Q: What does AFQMC give for rhombohedral caesium dichloroiodide (space group R-3m, No. 166)?
A: The cohesion energy is 2.534 eV/atom.

Task: estimate the r²SCAN result for orthorhombic La5Sc3 (space group Cmmm, No. 65).
Answer: cohesion energy 3.89 eV/atom and volumetric mass density 5.36 g/cm³

Q: What does r²SCAN give for rhombohedral BaSr12Ca6 (space group R-3, No. 148)?
A: The cohesion energy is 1.88 eV/atom and the volumetric mass density is 2.37 g/cm³.

Q: What does AFQMC give for KLiO2 (space group P63/mmc)?
A: The cohesion energy is 3.332 eV/atom.

Q: What does AFQMC give for rhombohedral rubidium dibromoiodide (space group R-3m, No. 166)?
A: The cohesion energy is 2.239 eV/atom.